DFT results

- trigonal TiTaTe₄ (No. 164): r2SCAN+rVV10 400–700 nm absorption cross section per volume of a sphere in water in the small-particle limit 16 μm²/μm³, 700–1350 nm absorption cross section per volume of a sphere in water in the small-particle limit 7.4 μm²/μm³
- orthorhombic NaMn₂GaSe₄ (No. 31): r2SCAN meta-GGA average spin moment m_s per Mn site including the moments it induces 4.89 μ_B
- tetragonal Nd₂BiO₂ (No. 139): DFT (PBEsol) (remark: 4f moments left out) net magnetization 0.0 Bohr magnetons per atom
- AgCuSbTe3 (P21/m): r2SCAN+rVV10 plasma frequency 3.41 eV, root-mean-square Fermi velocity 5.36 ×10⁵ m/s, λ × ρ_0 24.3 ×10⁻¹⁶ Ω m², lowest Drude plasma frequency 2.71 eV, ω_p,max 3.85 eV, resistivity–mean free path product along the best axis 18.7 ×10⁻¹⁶ Ω m²
- tetragonal Y₄PTe₃ (No. 139): r2SCAN+rVV10 mean net atomic charge of Y from Bader analysis 1.68 e, mean net atomic charge of P from Bader analysis -2.09 e, mean net atomic charge of Te from Bader analysis -1.54 e
- tetragonal Ag₁₅InAl₄ (No. 123): r2SCAN meta-GGA resistivity × MFP, worst axis 10.9 ×10⁻¹⁶ Ω m²
- tetragonal potassium hexabromoselenate (No. 128): r2SCAN+rVV10 density 3.83 g/cc
- tetragonal Nb₂₁S₈ (No. 87): r2SCAN meta-GGA (remark: without LO-TO splitting) highest phonon wavenumber at q = 0 (without LO–TO splitting) 416 cm-1
- Ca2NiPt3Al4 (P-4m2): r2SCAN meta-GGA elastic constant C11 135 GPa, elastic constant C12 76.4 GPa, elastic constant C13 106 GPa, elastic constant C33 145 GPa, elastic constant C44 34.7 GPa, elastic constant C66 13.4 GPa
- Rb4CaPu3O8 (R-3m): r2SCAN+U V_zz at the Ca nucleus 3.31 ×10²¹ V/m², quadrupole asymmetry parameter for calcium 0.03, magnitude of the Ca quadrupole coupling constant 3.26 MHz, highest ν_NQR(Ca) 0.699 MHz
- monoclinic IGZO (No. 10), Zn_{Ga} center, ordered alloy structure: HSE06 hybrid DFT (remark: shallow levels aren't counted) highest charge state in which the defect is stable 1 e, most negative thermodynamically stable charge state -1 e
- Tl3Sc(AsO4)2 (P-3m1): r2SCAN shifted to the HSE06 gap direct-transition absorption onset at α = 1 × 10⁴ cm⁻¹ 4.34 eV, calculated absorption threshold measured from the band-gap energy 0.04 eV, direct-transition absorption onset at α = 10 × 10⁴ cm⁻¹ 4.66 eV, direct-transition absorption coefficient α(589 nm) 0.00 per μm, ideal solar conversion efficiency of a 0.5 micron thick PV cell without phonon-assisted absorption 0.0 %
- tetragonal Cd₂InVAs₄ (No. 82), under biaxial strain of -0.75% in the (001) plane: HSE03 calculated E_gap 0.3 eV
- hexagonal Ta₂GaC (0001)/orthorhombic InS (101) interface: r2SCAN+rVV10 with HSE06 band edges (remark: this method failed a lab check: a barrier's change between two metals on one substrate) Schottky barrier to the conduction band 0.590 eV, Schottky barrier to the valence band 1.30 eV
- orthorhombic Tl₂ZnS₂ (No. 72): r2SCAN0 calculated smallest direct gap 2.776 eV
- hexagonal C (0001)/chalcopyrite AgInTe₂ (110) junction: r2SCAN+rVV10 (remark: this method failed a lab check: work of separation) W_sep 0.20 J m⁻²
- orthorhombic NiGaS₂ (No. 24), at T = 600 K: r2SCAN meta-GGA wavenumber below which modes carry 50% of the heat in a polycrystal with 100 nm grains 64 cm-1, wavenumber below which modes carry 90% of the heat in a polycrystal with 100 nm grains 130 cm-1
- R-3m Bi2Te2Se(0001) on P63/m Si3N4(10-10): r2SCAN+rVV10 W_sep 0.646 J m⁻², smallest cross-interface atomic separation 2.22 Å, interface dipole -0.691 eV
- trigonal BaRhAsO₆ (No. 149), at T = 600 K: r2SCAN meta-GGA 3rd-order/2nd-order force ratio in percent for thermal displacements with classical statistics 20, four-phonon percentage of the total scattering rate of heat-carrying phonons 11, percentage of κ_lat carried by phonon coherences 11
- orthorhombic TiPd₂Pt₅ (No. 55): r2SCAN meta-GGA average interband contribution to Im(ε) in the 800–2500 nm range 74
- tetragonal Sr₂Ag₂PtO₂Se₂ (No. 139): DFT (PBEsol) atomic volume 18 Å³ per atom
- cubic Ni₂₃P₆ (No. 225): DFT (PBEsol) net magnetization 0.0 Bohr magnetons per atom
- tetragonal ScAl₂N₃ (No. 119): DFT-LDA (remark: doubtful: it includes the strain energy of another functional's geometry) formation energy from the elements -1.7 eV per atom
- LaAl3(BO3)4 (R32), temperature: 300, grain: 20: Boltzmann equation in the hybrid HSE06 average κ_L at 300 K (HSE06, BTE) 8.64 W/m·K, min. principal κ_L (300 K, BTE, HSE06) 7.76 W/m·K, anisotropy factor κ_lat(max)/κ_lat(min) at T = 300 K from the BTE with the HSE06 hybrid functional 1.17, avg. phonon linewidth/frequency (300 K, BTE, HSE06) 1.10 %, relative coherence contribution to the lattice thermal conductivity at 300 K (BTE, HSE06) 7.00 %, isotropically averaged κ_ph for 20 nm grains at 300 K at the HSE06 level 4.5 W/m·K
- tetragonal ZrMnFeSi₂ (No. 119): r2SCAN meta-GGA d ln M/d ln V 1.70, inverse volume compressibility 136 GPa
- hexagonal Pr₃TaO₄I₆ (No. 176): G0W0 from r2SCAN (remark: 4f levels left out) calculated G₀W₀ quasiparticle band gap 3.63 eV
- BaCa2O3 (P-3m1), electrons: HSE06 with spin–orbit coupling Seebeck coefficient S at T = 600 K and doping concentration 1e+18 cm⁻³ -633 μV K⁻¹, Seebeck coefficient S at T = 600 K and doping concentration 1e+19 cm⁻³ -435 μV K⁻¹, Seebeck coefficient S at T = 600 K and doping concentration 1e+20 cm⁻³ -243 μV K⁻¹, Seebeck coefficient S at T = 600 K and doping concentration 1e+21 cm⁻³ -86 μV K⁻¹
- orthorhombic ZrSnO₄ (No. 65): HSE06 hybrid DFT calculated E_gap 3.9 eV
- SrMgAg2Sn2 (P-3m1): r2SCAN meta-GGA N_4d(E_F) of Sr in states/(eV·Sr atom) 0.48, N_4d(E_F) of Ag in states/(eV·Ag atom) 0.080, N_5s(E_F) of Sn in states/(eV·Sn atom) 0.020, N_5p(E_F) of Sn in states/(eV·Sn atom) 0.81
- monoclinic hafnium oxide (No. 14), Ba_{Hf}–Zr_{Hf} pair: r2SCAN meta-GGA (remark: the host may rearrange around Ba_Hf–Zr_Hf(0)) metastable acceptor ionization energy (0/−) 0.70 eV
- amorphous In87W13 oxide: r2SCAN+rVV10 (remark: a learned potential made the glass) harmonic phonon specific heat at 100 K 0.161 kJ/(kg K), harmonic phonon specific heat at 150 K 0.230 kJ/(kg K), harmonic phonon specific heat at 200 K 0.283 kJ/(kg K), harmonic phonon specific heat at 250 K 0.321 kJ/(kg K), harmonic phonon specific heat at 300 K 0.348 kJ/(kg K), harmonic phonon specific heat at 400 K 0.383 kJ/(kg K)
- monoclinic NbWS₂Se₂ (No. 12), two-dimensional crystal, 1L: r2SCAN+D3(BJ) cleavage energy 0.5 J m⁻²